{"formula": "monoclinic Ti2NiGe2", "sg": "C2/m, No. 12", "xc": "r2SCAN", "DOS(EF) [per eV per atom]": 0.58}
{"formula": "trigonal ZrTiCSe", "sg": "P-3m1, No. 164", "xc": "r2SCAN", "DOS(EF) [per eV per atom]": 0.19}
{"formula": "rhombohedral Ca2Pd7", "sg": "R-3m, No. 166", "xc": "r2SCAN", "DOS(EF) [per eV per atom]": 0.77}
{"formula": "hexagonal Sc2Al", "sg": "P63/mmc, No. 194", "xc": "r2SCAN", "DOS(EF) [per eV per atom]": 0.90}
{"formula": "orthorhombic ordered Au7In0.5Al0.5", "sg": "Amm2, No. 38", "xc": "r2SCAN", "DOS(EF) [per eV per atom]": 0.29}
{"formula": "hexagonal ZrCuGa", "sg": "P63/mmc, No. 194", "xc": "r2SCAN", "DOS(EF) [per eV per atom]": 0.21}
{"formula": "monoclinic Ba3Zn2Al4", "sg": "C2/m, No. 12", "xc": "r2SCAN", "DOS(EF) [per eV per atom]": 0.46}
{"formula": "rhombohedral PdHf3S6", "sg": "R-3, No. 148", "xc": "r2SCAN", "DOS(EF) [per eV per atom]": 0.094}
{"formula": "monoclinic Sc4Fe2In5", "sg": "P2/m, No. 10", "xc": "r2SCAN", "DOS(EF) [per eV per atom]": 0.63}
{"formula": "orthorhombic La7Co2In3", "sg": "Cmmm, No. 65", "xc": "r2SCAN", "DOS(EF) [per eV per atom]": 0.71}
{"formula": "tetragonal La8SiAs5", "sg": "I-4, No. 82", "xc": "r2SCAN+rVV10", "DOS(EF) [per eV per atom]": 1.03}
{"formula": "CuSnSbS4", "sg": "Imma", "xc": "r2SCAN", "DOS(EF) [per eV per atom]": 0.19}
{"formula": "TaRuCu2", "sg": "I4/mmm", "xc": "r2SCAN", "DOS(EF) [per eV per atom]": 0.41}
{"formula": "cubic Ca3Ag4Al4", "sg": "I-43m, No. 217", "xc": "r2SCAN", "DOS(EF) [per eV per atom]": 0.63}
{"formula": "orthorhombic Ca3Pd2Ag2", "sg": "Cmmm, No. 65", "xc": "r2SCAN", "DOS(EF) [per eV per atom]": 0.42}
{"formula": "tetragonal Sr2MgAl", "sg": "P4/mmm, No. 123", "xc": "r2SCAN", "DOS(EF) [per eV per atom]": 0.70}
{"formula": "rhombohedral LiPtF6", "sg": "R-3, No. 148", "xc": "r2SCAN", "DOS(EF) [per eV per atom]": 0.54}
{"formula": "rhombohedral Ba2Pd6AgB", "sg": "R-3m, No. 166", "xc": "r2SCAN", "DOS(EF) [per eV per atom]": 0.22}
{"formula": "tetragonal Hf4GaGe", "sg": "I422, No. 97", "xc": "r2SCAN", "DOS(EF) [per eV per atom]": 0.56}
{"formula": "monoclinic Y6InSe3S2", "sg": "C2/m, No. 12", "xc": "r2SCAN", "DOS(EF) [per eV per atom]": 0.44}
{"formula": "monoclinic La3CoSi3", "sg": "C2/m, No. 12", "xc": "r2SCAN", "DOS(EF) [per eV per atom]": 0.53}
{"formula": "Y2Pd3In5", "sg": "Cmc21", "xc": "r2SCAN", "DOS(EF) [per eV per atom]": 0.44}
{"formula": "tetragonal NbPdAl", "sg": "I4mm, No. 107", "xc": "r2SCAN", "DOS(EF) [per eV per atom]": 0.33}
{"formula": "Zn6InGa6", "sg": "Immm", "xc": "r2SCAN", "DOS(EF) [per eV per atom]": 0.32}
{"formula": "orthorhombic Hf5Fe6Al", "sg": "Immm, No. 71", "xc": "r2SCAN", "DOS(EF) [per eV per atom]": 0.23}
{"formula": "hexagonal SrLaNi4Si2", "sg": "P-6m2, No. 187", "xc": "r2SCAN", "DOS(EF) [per eV per atom]": 0.59}
{"formula": "monoclinic La2PdSi2", "sg": "C2/m, No. 12", "xc": "r2SCAN", "DOS(EF) [per eV per atom]": 0.43}
{"formula": "tetragonal CsOsIrP2", "sg": "I-4m2, No. 119", "xc": "r2SCAN", "DOS(EF) [per eV per atom]": 0.22}
{"formula": "tetragonal Eu2Sc2Ge2O", "sg": "I4/mmm, No. 139", "xc": "r2SCAN", "DOS(EF) [per eV per atom]": 0.17}
{"formula": "Mg5Zn3", "sg": "I4/mmm", "xc": "r2SCAN", "DOS(EF) [per eV per atom]": 0.31}
{"formula": "monoclinic La6Bi3SbSe2", "sg": "C2/m, No. 12", "xc": "r2SCAN+rVV10", "DOS(EF) [per eV per atom]": 0.38}
{"formula": "monoclinic TaNi2Te3", "sg": "P21/m, No. 11", "xc": "r2SCAN+rVV10", "DOS(EF) [per eV per atom]": 0.38}